Calculations on MoReSe₄ (P2₁/m) with PBE+D3(BJ) yield a volume of the unit cell of 239.5 Å³, a number of atoms in the cell of 12 and a volume per atom of 19.96 Å³.
Calculations on Sn₂Ag₃Ni₃ (P6̄m2) with r²SCAN+rVV10 yield a unit cell volume (8 atoms) of 123.2 Å³ and a volume per atom of 15.40 Å³.
Calculations on AgPd₅Te (P4/mmm) with DFT (r2SCAN) yield a unit cell volume of 120.1 Å³ and a number of formula units Z of 1.
With mBEEF, we obtain for MgCo2Sn (P4/mmm) a cell volume V (4 atoms) of 54.66 Å³.
Calculations on TiRh2Al (P4/mmm) with DFT (PBEsol) yield a volume of the conventional unit cell (4 atoms) of 56.02 Å³.
Calculations on rock-salt yttrium phosphide with DFT (PBEsol) yield a unit-cell volume of 175.9 Å³, a number of atoms in the cell of 8 and a volume per atom of 21.99 Å³.
With DFT (r2SCAN), we obtain for Sn₂Mg₃Sr (C2/m) a cell volume (36 atoms) of 976.7 Å³.
Calculations on Rh₄YLa₃ (Cm) with DFT (PBEsol) yield a unit-cell volume (16 atoms) of 352.7 Å³.
With DFT (r2SCAN), we obtain for Be2Zn2Te3Se (Pm) a conventional cell volume of 192.3 Å³, a number of formula units Z of 1 and a volume per atom of 24.04 Å³.
With DFT (r2SCAN), we obtain for diopside (calcium magnesium metasilicate) a unit-cell volume of 439.6 Å³ and a number of formula units Z of 4.
With DFT (r2SCAN), we obtain for Zn₃Cu₂O₄ (Pc) a conventional cell volume of 856.8 Å³ and a number of formula units Z of 8.
With PET-MAD-S 1.6 (machine-learned potential), we obtain for Cu₄Ti₃Si₂ (P6̄2m) a unit cell volume (9 atoms) of 121.4 Å³ and a volume per atom of 13.49 Å³.
Calculations on MgSm₂Ge₂ (P4/mbm) with DFT (r2SCAN) yield a volume of the unit cell (Z = 2) of 235.9 Å³.
Calculations on CoMgO₂ (P3m1) with rigid-ion Morse (force field) (remark: not the ground state) yield a conventional cell volume of 48.09 Å³ and a number of formula units Z of 1.
With OFR2, we obtain for Ta₂BP (P6₃/mmc) a conventional cell volume of 111.1 Å³ and a number of formula units Z of 2.
With DFT (PBEsol), we obtain for Sn₄Se₃S (Cm) a volume of the unit cell of 494.7 Å³ and a number of formula units Z of 2.
With DFT (r2SCAN), we obtain for YScGa (P4/nmm) a volume of the conventional unit cell of 144.5 Å³ and a number of atoms in the cell of 6.
Calculations on Sc₄CS₃ (Cmmm) with DFT (r2SCAN) yield a volume of the conventional unit cell (Z = 2) of 264.8 Å³.
With r²SCAN+rVV10, we obtain for Bi₂Pb₄Te₂Se₅ (R3̄m) a unit cell volume (hexagonal axes) of 1191 Å³ and a number of atoms in the cell of 39.
With Stillinger-Weber (force field), we obtain for Cd₆STe₅ (P3m1) a volume of the unit cell of 387.9 Å³, a number of formula units Z of 1 and a volume per atom of 32.32 Å³.
Calculations on As₃SeS₂Cl₃ (R3) with r²SCAN+D3(BJ) yield a cell volume V (hexagonal axes, 27 atoms) of 617.0 Å³ and a volume per atom of 22.85 Å³.
Calculations on wurtzite CdSe (P63mc) with DFT (PBEsol) yield a cell volume V of 112.7 Å³ and a number of atoms in the cell of 4.
With DFT (PBE), we obtain for ordered CdS₀.₇₅Se₀.₂₅ (P3m1) a cell volume of 216.0 Å³ and a number of atoms in the cell of 8.
With HISS, we obtain for MnCo4 (I4/m) (remark: doubtful: it relaxed to a cell whose proportions differ from the given one's by over 8%) a unit cell volume of 126.5 Å³ and a number of formula units Z of 2.
With r²SCAN+rVV10, we obtain for TaCu₂AgSe₄ (P4̄2m) a cell volume of 193.4 Å³ and a number of atoms in the cell of 8.
Calculations on SrO2 (Immm) with DFT (r2SCAN) yield a unit cell volume (Z = 2) of 91.26 Å³.
Calculations on Ga7N2P2As3 (R3m) with PET-OMat-S (machine-learned potential) yield a unit-cell volume (hexagonal axes) of 813.9 Å³ and a number of formula units Z of 3.
With LAK, we obtain for CuAgYMg (F4̄3m) a unit cell volume of 332.1 Å³, a number of formula units Z of 4 and a volume per atom of 20.76 Å³.
Calculations on ZnMgO₂ (P3m1) with MACE-MPA-0 (machine-learned potential) yield a cell volume of 49.04 Å³ and a number of formula units Z of 1.
Calculations on InScYN₃ (P3m1) with DFT (r2SCAN) yield a volume of the conventional unit cell (Z = 1) of 77.16 Å³.
Calculations on zinc tin antimonide (ZnSnSb₂) (P4̄m2) with DFT (LDA) yield a unit-cell volume of 120.3 Å³, a number of atoms in the cell of 4 and a volume per atom of 30.07 Å³.
Calculations on PtPd (P3̄m1) with DFT (r2SCAN) yield a unit cell volume of 60.91 Å³ and a number of formula units Z of 2.